Simulation summary

* LiEu₂(CN₂)Br₃ [Fd-3m]: DFT (r2SCAN) field gradient's asymmetry (Br) 0.11, quadrupole coupling size (Br) 23.3 MHz, highest NQR line (Br) 11.7 MHz
* VFe [Pm-3m]: r2SCAN with spin–orbit coupling orbital moments (spins along a, V) -0.024 μB, orbital moments (spins along a, Fe) 0.038 μB
* Sc2O2S [P63/mmc]: DFT (r2SCAN) static dielectric constant 17
* AlAsSe₃ [C2/m]: r2SCAN+rVV10 shear modulus 11.5 GPa, Young's modulus 29.5 GPa, Poisson ratio 0.28, density 4.25 g/cm³, hydrostatic bulk modulus 17.3 GPa, universal anisotropy index 10